At the r2SCAN meta-GGA level, Be3(PO4)2·2H2O (space group C2/c) shows a phonon contribution to the entropy (T = 50 K) of 11 J/(mol K), a phonon contribution to the entropy (T = 100 K) of 44 J/(mol K), a phonon contribution to the entropy (T = 200 K) of 129 J/(mol K), a phonon contribution to the entropy (T = 298 K) of 213 J/(mol K), a phonon contribution to the entropy (T = 600 K) of 428 J/(mol K) and a phonon contribution to the entropy (T = 1000 K) of 625 J/(mol K).
According to r2SCAN meta-GGA, Al3O3(PO4) (space group R3m) has a phonon contribution to the entropy (T = 50 K) of 4 J/(mol K), a phonon contribution to the entropy (T = 100 K) of 23 J/(mol K), a phonon contribution to the entropy (T = 200 K) of 79 J/(mol K), a phonon contribution to the entropy (T = 298 K) of 136 J/(mol K), a phonon contribution to the entropy (T = 600 K) of 280 J/(mol K) and a phonon contribution to the entropy (T = 1000 K) of 407 J/(mol K).
According to r2SCAN meta-GGA, belovite-type NaSr<sub>3</sub>Gd(PO<sub>4</sub>)<sub>3</sub>F has a phonon contribution to the entropy (T = 50 K) of 34 J/(mol K), a phonon contribution to the entropy (T = 100 K) of 124 J/(mol K), a phonon contribution to the entropy (T = 200 K) of 296 J/(mol K), a phonon contribution to the entropy (T = 298 K) of 433 J/(mol K), a phonon contribution to the entropy (T = 600 K) of 729 J/(mol K) and a phonon contribution to the entropy (T = 1000 K) of 976 J/(mol K).
At the r2SCAN meta-GGA level, Ca8N4S (space group F-43m) shows a phonon contribution to the entropy (T = 50 K) of 21 J/(mol K), a phonon contribution to the entropy (T = 100 K) of 84 J/(mol K), a phonon contribution to the entropy (T = 200 K) of 222 J/(mol K), a phonon contribution to the entropy (T = 298 K) of 329 J/(mol K), a phonon contribution to the entropy (T = 600 K) of 540 J/(mol K) and a phonon contribution to the entropy (T = 1000 K) of 702 J/(mol K).
According to r2SCAN meta-GGA, rhombohedral Zr<sub>2</sub>Ru<sub>3</sub>Sb<sub>2</sub> (space group R3m) has a phonon contribution to the entropy (T = 50 K) of 14.0 J/(mol K), a phonon contribution to the entropy (T = 100 K) of 64.4 J/(mol K), a phonon contribution to the entropy (T = 200 K) of 156.8 J/(mol K), a phonon contribution to the entropy (T = 298 K) of 220.5 J/(mol K), a phonon contribution to the entropy (T = 600 K) of 338.8 J/(mol K) and a phonon contribution to the entropy (T = 1000 K) of 427.0 J/(mol K).
According to r2SCAN meta-GGA, monoclinic KNdPdO<sub>3</sub> (space group C2/m) has a phonon contribution to the entropy (T = 50 K) of 12.6 J/(mol K), a phonon contribution to the entropy (T = 100 K) of 45.0 J/(mol K), a phonon contribution to the entropy (T = 200 K) of 106.8 J/(mol K), a phonon contribution to the entropy (T = 298 K) of 154.2 J/(mol K), a phonon contribution to the entropy (T = 600 K) of 249.6 J/(mol K) and a phonon contribution to the entropy (T = 1000 K) of 324.0 J/(mol K).
At the r²SCAN+rVV10 level, orthorhombic caesium selenide (Cs2Se) (space group Pnma) shows a phonon contribution to the entropy (T = 50 K) of 47.7 J/(mol K), a phonon contribution to the entropy (T = 100 K) of 91.5 J/(mol K), a phonon contribution to the entropy (T = 200 K) of 141.0 J/(mol K), a phonon contribution to the entropy (T = 298 K) of 170.4 J/(mol K), a phonon contribution to the entropy (T = 600 K) of 222.6 J/(mol K) and a phonon contribution to the entropy (T = 1000 K) of 260.7 J/(mol K).
At the r2SCAN meta-GGA level, monoclinic Ga<sub>2</sub>Al<sub>2</sub>GeO<sub>8</sub> (space group C2/m) shows a phonon contribution to the entropy (T = 50 K) of 5 J/(mol K), a phonon contribution to the entropy (T = 100 K) of 30 J/(mol K), a phonon contribution to the entropy (T = 200 K) of 105 J/(mol K), a phonon contribution to the entropy (T = 298 K) of 182 J/(mol K), a phonon contribution to the entropy (T = 600 K) of 364 J/(mol K) and a phonon contribution to the entropy (T = 1000 K) of 517 J/(mol K).
According to r2SCAN meta-GGA, antiperovskite Ca<sub>3</sub>SbN has a phonon contribution to the entropy (T = 50 K) of 13.5 J/(mol K), a phonon contribution to the entropy (T = 100 K) of 47.5 J/(mol K), a phonon contribution to the entropy (T = 200 K) of 108.0 J/(mol K), a phonon contribution to the entropy (T = 298 K) of 151.0 J/(mol K), a phonon contribution to the entropy (T = 600 K) of 233.5 J/(mol K) and a phonon contribution to the entropy (T = 1000 K) of 296.5 J/(mol K).
At the r²SCAN+rVV10 level, orthorhombic indium(II) chloride (InCl2) (space group Pnna) shows a phonon contribution to the entropy (T = 50 K) of 34.8 J/(mol K), a phonon contribution to the entropy (T = 100 K) of 68.7 J/(mol K), a phonon contribution to the entropy (T = 200 K) of 111.9 J/(mol K), a phonon contribution to the entropy (T = 298 K) of 139.5 J/(mol K), a phonon contribution to the entropy (T = 600 K) of 190.5 J/(mol K) and a phonon contribution to the entropy (T = 1000 K) of 228.3 J/(mol K).
At the r²SCAN+rVV10 level, C2H12F6N2Si (space group Pnnm) shows a phonon contribution to the entropy (T = 50 K) of 39 J/(mol K), a phonon contribution to the entropy (T = 100 K) of 101 J/(mol K), a phonon contribution to the entropy (T = 200 K) of 214 J/(mol K), a phonon contribution to the entropy (T = 298 K) of 304 J/(mol K), a phonon contribution to the entropy (T = 600 K) of 518 J/(mol K) and a phonon contribution to the entropy (T = 1000 K) of 722 J/(mol K).
According to r2SCAN meta-GGA, monoclinic Zr<sub>2</sub>O(AsO<sub>4</sub>)<sub>2</sub> (space group C2/m) has a phonon contribution to the entropy (T = 50 K) of 17 J/(mol K), a phonon contribution to the entropy (T = 100 K) of 64 J/(mol K), a phonon contribution to the entropy (T = 200 K) of 162 J/(mol K), a phonon contribution to the entropy (T = 298 K) of 247 J/(mol K), a phonon contribution to the entropy (T = 600 K) of 434 J/(mol K) and a phonon contribution to the entropy (T = 1000 K) of 589 J/(mol K).
At the r2SCAN meta-GGA level, hexagonal Na<sub>6</sub>MnS<sub>4</sub> (space group P6<sub>3</sub>mc) shows a phonon contribution to the entropy (T = 50 K) of 33 J/(mol K), a phonon contribution to the entropy (T = 100 K) of 117 J/(mol K), a phonon contribution to the entropy (T = 200 K) of 261 J/(mol K), a phonon contribution to the entropy (T = 298 K) of 360 J/(mol K), a phonon contribution to the entropy (T = 600 K) of 546 J/(mol K) and a phonon contribution to the entropy (T = 1000 K) of 684 J/(mol K).
According to r2SCAN meta-GGA, Ag6IrF12 (space group R-3) has a phonon contribution to the entropy (T = 50 K) of 104 J/(mol K), a phonon contribution to the entropy (T = 100 K) of 256 J/(mol K), a phonon contribution to the entropy (T = 200 K) of 492 J/(mol K), a phonon contribution to the entropy (T = 298 K) of 657 J/(mol K), a phonon contribution to the entropy (T = 600 K) of 971 J/(mol K) and a phonon contribution to the entropy (T = 1000 K) of 1210 J/(mol K).
At the r²SCAN+rVV10 level, PtP2S6 (space group R3) shows a phonon contribution to the entropy (T = 50 K) of 18.9 J/(mol K), a phonon contribution to the entropy (T = 100 K) of 63.9 J/(mol K), a phonon contribution to the entropy (T = 200 K) of 152.1 J/(mol K), a phonon contribution to the entropy (T = 298 K) of 221.4 J/(mol K), a phonon contribution to the entropy (T = 600 K) of 363.6 J/(mol K) and a phonon contribution to the entropy (T = 1000 K) of 474.3 J/(mol K).
At the r²SCAN+rVV10 level, orthorhombic AgAlTeSe (space group I2<sub>1</sub>2<sub>1</sub>2<sub>1</sub>) shows a phonon contribution to the entropy (T = 50 K) of 32.8 J/(mol K), a phonon contribution to the entropy (T = 100 K) of 70.4 J/(mol K), a phonon contribution to the entropy (T = 200 K) of 124.4 J/(mol K), a phonon contribution to the entropy (T = 298 K) of 160.4 J/(mol K), a phonon contribution to the entropy (T = 600 K) of 227.6 J/(mol K) and a phonon contribution to the entropy (T = 1000 K) of 278.0 J/(mol K).